We ran AM05 on B2 CoAl (space group Pm-3m) and found that its volume of the conventional unit cell (Z = 1) is 22.41 Å³. We ran r²SCAN on Ag2Sr3 (space group R-3) and found that its volume of the conventional unit cell (hexagonal axes, 45 atoms) is 1611 Å³. When WTaS2Se2 (space group P3m1) is calculated with PBE+D3(BJ), the volume of the conventional unit cell (Z = 2) is 231.7 Å³ and the volume per atom is 19.31 Å³. When MgNaKF4 (space group I4mm) is calculated with SevenNet-l3i5 (machine-learned potential), the volume of the conventional unit cell (Z = 2) is 201.2 Å³. When IrCeGe (space group Pnma) is calculated with r²SCAN, the volume of the conventional unit cell (12 atoms) is 235.1 Å³. When CoTiB3 (space group Cmcm) is calculated with r²SCAN, the volume of the conventional unit cell (Z = 4) is 163.3 Å³. We ran PET-OMat-S (machine-learned potential) on Ru2Al3 (space group I4/mmm) and found that its volume of the conventional unit cell (Z = 2) is 138.4 Å³. When Tl2MgSrCl6 (space group R-3) is calculated with HSE, the volume of the conventional unit cell (hexagonal axes, 30 atoms) is 883.1 Å³. We ran r²SCAN on SeO2 (space group P2_12_12_1) and found that its volume of the conventional unit cell is 182.7 Å³ and its number of atoms in the cell is 12. We ran r²SCAN on BiAgSrBa (space group F-43m) and found that its volume of the conventional unit cell is 558.0 Å³ and its number of formula units Z is 4. We ran EAM (force field) on ZrTiCo2 (space group P42/mmc) and found that its volume of the conventional unit cell is 240.7 Å³ and its number of formula units Z is 4. We ran r²SCAN on In5Te6 (space group C2/m) and found that its volume of the conventional unit cell (22 atoms) is 684.9 Å³ and its volume per atom is 31.13 Å³. We ran MACE-MPA-0 (machine-learned potential) on Co2Si (space group Fm-3m) and found that its volume of the conventional unit cell (12 atoms) is 148.0 Å³. We ran GGA-PBEsol on AlGa5P4As2 (space group Cm) and found that its volume of the conventional unit cell is 503.3 Å³ and its number of formula units Z is 2. When BiHfZn (space group P4/nmm) is calculated with PET-OMAD-S (machine-learned potential), the volume of the conventional unit cell is 130.6 Å³, the number of atoms in the cell is 6 and the volume per atom is 21.77 Å³. When Ba6N2BiSb (space group P-6m2) is calculated with PET-OMAD-S (machine-learned potential), the volume of the conventional unit cell (Z = 1) is 327.2 Å³ and the volume per atom is 32.72 Å³. We ran r²SCAN on alpha-ReCsO4 and found that its volume of the conventional unit cell is 515.3 Å³ and its number of atoms in the cell is 24. We ran r²SCAN+rVV10 on Y4C5 (space group Pbam) and found that its volume of the conventional unit cell (Z = 2) is 287.3 Å³. When NiPt2PdGe2 (space group P3m1) is calculated with GGA-PBEsol, the volume of the conventional unit cell is 88.39 Å³ and the number of atoms in the cell is 6. When CoBr2 (space group P-3m1) is calculated with PBE+D3 (remark: D3 may have made this false), the volume of the conventional unit cell (Z = 1) is 71.01 Å³. When PtCo3 (space group P4/mmm) is calculated with GGA-PBEsol, the volume of the conventional unit cell is 46.95 Å³ and the number of formula units Z is 1. We ran SevenNet-l3i5 (machine-learned potential) on VIr3 (space group Pm-3m) and found that its volume of the conventional unit cell is 56.62 Å³ and its number of formula units Z is 1. We ran r²SCAN on SrCO3 (space group Imm2) and found that its volume of the conventional unit cell (Z = 2) is 137.2 Å³. We ran GGA-PBE on GaDy (space group Cmcm) and found that its volume of the conventional unit cell (Z = 4) is 192.2 Å³. We ran r²SCAN+rVV10 on C24H30N6O6S4 (space group P-1) and found that its volume of the conventional unit cell (Z = 1) is 688.1 Å³. We ran OFR2 on Sc3Au2In (space group P4/mmm) and found that its volume of the conventional unit cell is 119.9 Å³, its number of atoms in the cell is 6 and its volume per atom is 19.98 Å³. We ran r²SCAN on NbGa3Ra3Si2O14 (space group P321) and found that its volume of the conventional unit cell is 341.6 Å³ and its number of atoms in the cell is 23. When PbHfO3 (space group R3m) is calculated with rMS-RPBEl, the volume of the conventional unit cell (hexagonal axes) is 218.2 Å³ and the number of atoms in the cell is 15. We ran GGA-PBEsol on FeTa4S8 (space group P63/mmc) and found that its volume of the conventional unit cell is 424.8 Å³ and its number of formula units Z is 2. We ran r²SCAN on D022 TiAl3 (space group I4/mmm) and found that its volume of the conventional unit cell (Z = 2) is 125.0 Å³ and its volume per atom is 15.63 Å³. When InSc2Y2N5 (space group Cm) is calculated with GGA-PBEsol, the volume of the conventional unit cell (20 atoms) is 254.8 Å³. When C14H13BrHgI2N4 (space group P-1) is calculated with r²SCAN+rVV10, the volume of the conventional unit cell is 896.0 Å³ and the number of atoms in the cell is 70.